Calculated properties

- MgGaRhO4 (P4_122): r²SCAN Ga quadrupolar coupling constant C_Q (absolute value) 10.5 MHz, highest ν_NQR(Ga) 5.82 MHz, electric field gradient V_zz at Rh 1.25 ×10²¹ V/m², Rh-site field-gradient asymmetry parameter 0.16
- Ag9Zn (P4/m): r²SCAN formation energy from the elements 0.00 eV atom⁻¹
- Ca2PbGeTe4 (Pm): r²SCAN+rVV10 atomic volume 31.5 Å^3/atom
- ZrV2C (Cmcm), ε_biax = -1.2% in the (010) plane: PBEsol atomic volume 12.3 Å^3/atom
- In2HfF6 (P-3m1): r²SCAN+rVV10 theoretical band gap E_g 1.05 eV
- WAgGa2 (P4/mmm): r²SCAN atomic volume 15.6 Å^3/atom
- Ag3(SO4)F (P-43m), electrons as charge carriers: r²SCAN + SOC Seebeck coefficient S at T = 900 K and doping concentration 1e+18 cm⁻³ -525 μV K⁻¹, Seebeck coefficient S at T = 900 K and doping concentration 1e+19 cm⁻³ -332 μV K⁻¹, Seebeck coefficient S at T = 900 K and doping concentration 1e+20 cm⁻³ -151 μV K⁻¹
- amorphous Ta48Hf26La15Nb11 oxide: r²SCAN+rVV10 (remark: a learned potential made the glass) Cahill minimum lattice thermal conductivity at 300 K 0.79 W/(m·K), high-T Cahill-Watson-Pohl minimum thermal conductivity 0.85 W/(m·K), longitudinal speed of sound 4.20 km/s, transverse acoustic velocity 2.26 km/s
- YSc2O4 (Pm): r²SCAN theoretical density 4.97 g cm⁻³, ΔE vs. competing phases 64 meV atom⁻¹, E_coh 6.98 eV atom⁻¹, density of states at the Fermi energy 0.09 per eV per atom
- BaAg2SnS4 (I222): r²SCAN shifted to the HSE06 gap refractive index n (λ → ∞) 2.42, ε_∞ 5.84, refractive index at a wavelength of 589 nm 2.59, birefringence in the long-wavelength limit 0.140, birefringence at 589 nm 0.174, optical absorption edge at 1 μm⁻¹ (direct transitions only) 2.80 eV
- Mg2AgAl (Pmmm): r²SCAN occupation n_4d per Ag atom 9.9, silver 4d band centre (filled states only, Fermi level at zero) -5.56 eV, occupation n_3p per Al atom 3.0, aluminum 3p band centre (filled states only, Fermi level at zero) -3.03 eV
- Zr4Ga3Si4 (Cmcm): r²SCAN formation energy from the elements -0.68 eV atom⁻¹
- BaAgPSe3 (P2_1/m): SevenNet-l3i5 (machine-learned potential) lowest zone-center optical phonon frequency (negative if imaginary) -179.0 cm-1
- hafnium(IV) silicate (I4_1/amd), Ti_{Hf}–V_{Hf} complex: HSE06 (remark: the host may rearrange around Ti_Hf–v_Hf(+2); the host may rearrange around v_Hf(+2)) complex binding energy (Fermi energy at the valence band edge, positive if bound) 0.60 eV
- PuCoC2 (Amm2), +2.25% biaxial strain in (001), no Poisson relaxation: LDA near-Fermi-level density of states (DOS, window half-width ≈ 0.2 eV) 1.935 states/eV per atom, mean magnitude of the group velocity on the Fermi surface 0.770 10⁵ m/s, DOS spin polarization near E_F 86.46 %, highest spin moment of any atom 4.750 μ_B
- TaW (Cmmm): r²SCAN electric field gradient V_zz at Ta 8.13 ×10²¹ V/m², Ta-site field-gradient asymmetry parameter 0.38, Ta quadrupolar coupling constant C_Q (absolute value) 623 MHz, highest ν_NQR(Ta) 132 MHz, electric field gradient V_zz at W -6.39 ×10²¹ V/m², W-site field-gradient asymmetry parameter 0.23
- Co3Ni (Cmmm): r²SCAN + SOC orbital magnetic moment of nickel with spins along the a axis 0.043 μ_B
- Cu3TaSe2S2 (Cmm2), As on Se's site: the study of a defect in HSE06 (with r²SCAN's lattice and size correction) HSE06 donor ionization energy 2.58 eV, HSE06 defect acceptor level above the VBM 0.80 eV, HSE06 energy separation between the deepest defect level and the nearest band edge 0.80 eV
- BaMg2Au (Cmcm): r²SCAN shear modulus G 17.9 GPa, Young modulus 45.2 GPa, Poisson ratio 0.26, theoretical density 5.58 g cm⁻³, bulk modulus of elasticity 30.2 GPa, universal elastic anisotropy index 0.82
- C15H16O5 (P-1): r²SCAN+rVV10 density of states effective mass for electrons 7.5 mₑ, effective density of states for electrons at T = 300 K 5.1e+20 per cm³, energy separation to the next conduction band 0.03 eV, effective hole mass 19 mₑ, valence-band density-of-states effective mass 13 mₑ, valence band effective density of states N_v at 300 K 1.2e+21 per cm³
- sodium tetrachlorozincate (Cmmm): G0W0+BSE E_b (lowest direct exciton) 1.583 eV, lowest optically allowed excitonic transition energy 6.379 eV, refractive index at λ = 589 nm from the Bethe–Salpeter equation 1.664
- PtTeCl2 (P-1): r²SCAN+rVV10 atomic volume 24.5 Å^3/atom
- Tl2Ni3Se4 (Fmmm): r²SCAN density of states effective mass for electrons 1.3 mₑ, effective density of states for electrons at T = 300 K 3.7e+19 per cm³, energy separation to the next conduction band 0.52 eV, effective hole mass 1.7 mₑ, valence-band density-of-states effective mass 3.3 mₑ, valence band effective density of states N_v at 300 K 1.5e+20 per cm³
- Y3Pt4Ga4 (Immm): r²SCAN L* value 77, a* coordinate in CIELAB color space 8, CIELAB b* 5, C* 9
- Y3AgC (Pm-3m): r²SCAN magnetization M 0.35 μB per atom
- TlH2SI (Pmma): r²SCAN+rVV10 layer thickness d (between outermost atomic centres) 6.76 angstrom, stacking period per layer in the parent crystal 6.11 angstrom, shortest interatomic distance between layers 2.75 angstrom
- Ba2InO3F (P4/nmm), (102) surface, ending in O over In (out of InO), half a plane of Ba, O, O (out of InO) and F: r²SCAN out-of-plane displacement of outer oxygen atoms (positive away from the slab centre) 0.07 angstrom
- Ag3I2Cl (P3m1): r²SCAN+rVV10 effective mass of conduction electrons within the a–b plane 0.27 mₑ, m_e*[001] 0.23 mₑ
- K3In2P3 (Cmcm): r²SCAN+rVV10 shear modulus G 11.3 GPa, Young modulus 29.7 GPa, Poisson ratio 0.32, theoretical density 3.12 g cm⁻³, bulk modulus of elasticity 27.1 GPa, universal elastic anisotropy index 0.47
- potassium hexachlorotechnetate(IV) (Fm-3m): r²SCAN + SOC magnetocrystalline anisotropy energy 0.024 meV per magnetic atom
- Pt2In3 (P-3m1), (01-11) surface, outermost layer In, subsurface Pt: r²SCAN WF 4.21 eV
- PdPt3In4 (Im-3m): CHGNet 0.3.0 (machine-learned potential) atomic volume 18.2 Å^3/atom